Simulation summary

Pb2CdTe3 (P-3m1) was studied in hybrid DFT (HSE06), where its cell volume (Z = 1) equals 193.8 Å³ and its volume per atom equals 32.30 Å³.